r2SCAN meta-GGA predicts that rhombohedral terbium aluminium borate (space group R32) has an rms thermal displacement of O atoms parallel to c at 298 K of 0.080 Å and a square root of the mean-square displacement (MSD) of O along an axis normal to c at 298 K of 0.068 Å. r2SCAN meta-GGA gives triclinic Li2Cs2GeO4 (space group P-1) a Cs rms displacement from equilibrium along a, ⟨u_a²⟩^(1/2), at 298 K of 0.133 Å, an rms displacement of Cs along the b axis at 298 K of 0.133 Å, an rms thermal displacement of Cs atoms parallel to c at 298 K of 0.147 Å, a Li rms displacement from equilibrium along a, ⟨u_a²⟩^(1/2), at 298 K of 0.115 Å, an rms displacement of Li along the b axis at 298 K of 0.113 Å and an rms thermal displacement of Li atoms parallel to c at 298 K of 0.129 Å. r2SCAN meta-GGA gives monoclinic Sc4SrSi5O17 (space group P21/m) a Sr rms displacement from equilibrium along a, ⟨u_a²⟩^(1/2), at 298 K of 0.083 Å, an rms displacement of Sr along the b axis at 298 K of 0.088 Å, an rms thermal displacement of Sr atoms parallel to c at 298 K of 0.085 Å, a Sc rms displacement from equilibrium along a, ⟨u_a²⟩^(1/2), at 298 K of 0.066 Å, an rms displacement of Sc along the b axis at 298 K of 0.068 Å and an rms thermal displacement of Sc atoms parallel to c at 298 K of 0.064 Å. r2SCAN meta-GGA gives rhombohedral ScYN2 (space group R-3m) an rms thermal displacement of Y atoms parallel to c at 298 K of 0.059 Å, a square root of the mean-square displacement (MSD) of Y along an axis normal to c at 298 K of 0.053 Å, an rms thermal displacement of Sc atoms parallel to c at 298 K of 0.058 Å, a square root of the mean-square displacement (MSD) of Sc along an axis normal to c at 298 K of 0.067 Å, an rms thermal displacement of N atoms parallel to c at 298 K of 0.066 Å and a square root of the mean-square displacement (MSD) of N along an axis normal to c at 298 K of 0.067 Å. r2SCAN+rVV10 predicts that rhombohedral PbCs4Cl6 (space group R-3c) has an rms thermal displacement of Cs atoms parallel to c at 298 K of 0.163 Å, a square root of the mean-square displacement (MSD) of Cs along an axis normal to c at 298 K of 0.181 Å, an rms thermal displacement of Pb atoms parallel to c at 298 K of 0.131 Å, a square root of the mean-square displacement (MSD) of Pb along an axis normal to c at 298 K of 0.142 Å, an rms thermal displacement of Cl atoms parallel to c at 298 K of 0.168 Å and a square root of the mean-square displacement (MSD) of Cl along an axis normal to c at 298 K of 0.175 Å. r2SCAN+U gives triclinic TiAlO3 (space group P1) an Al rms displacement from equilibrium along a, ⟨u_a²⟩^(1/2), at 298 K of 0.057 Å, an rms displacement of Al along the b axis at 298 K of 0.059 Å, an rms thermal displacement of Al atoms parallel to c at 298 K of 0.059 Å, a Ti rms displacement from equilibrium along a, ⟨u_a²⟩^(1/2), at 298 K of 0.058 Å, an rms displacement of Ti along the b axis at 298 K of 0.059 Å and an rms thermal displacement of Ti atoms parallel to c at 298 K of 0.058 Å. r2SCAN+U predicts that MnZrSnO6 (space group P42nm) has an rms thermal displacement of Mn atoms parallel to c at 298 K of 0.050 Å, a square root of the mean-square displacement (MSD) of Mn along an axis normal to c at 298 K of 0.055 Å, an rms thermal displacement of Zr atoms parallel to c at 298 K of 0.054 Å, a square root of the mean-square displacement (MSD) of Zr along an axis normal to c at 298 K of 0.068 Å, an rms thermal displacement of Sn atoms parallel to c at 298 K of 0.050 Å and a square root of the mean-square displacement (MSD) of Sn along an axis normal to c at 298 K of 0.059 Å. r2SCAN meta-GGA gives In(SeO3)F (space group P-1) an O rms displacement from equilibrium along a, ⟨u_a²⟩^(1/2), at 298 K of 0.137 Å, an rms displacement of O along the b axis at 298 K of 0.106 Å, an rms thermal displacement of O atoms parallel to c at 298 K of 0.110 Å, a F rms displacement from equilibrium along a, ⟨u_a²⟩^(1/2), at 298 K of 0.081 Å, an rms displacement of F along the b axis at 298 K of 0.154 Å and an rms thermal displacement of F atoms parallel to c at 298 K of 0.140 Å.